Computed values

SnIrGd (space group P-62m) by DFT-r2SCAN => unit cell volume (Z = 3) 193.0 Å³, volume per atom 21.44 Å³
Au<sub>2</sub>PtHf (space group P4/mmm) by vdW-DF2 (remark: doubtful: it relaxed to a cell whose proportions differ from the given one's by over 8%) => unit cell volume 80.26 Å³, number of formula units Z 1
Hf<sub>2</sub>SiGeO<sub>8</sub> (space group I-4m2) by SevenNet-l3i5+D3(BJ) (machine-learned potential) => unit cell volume (24 atoms) 270.0 Å³, volume per atom 11.25 Å³
Ge<sub>2</sub>SnS<sub>2</sub>Te (space group P3m1) by DFT (LDA) => unit cell volume (Z = 1) 133.4 Å³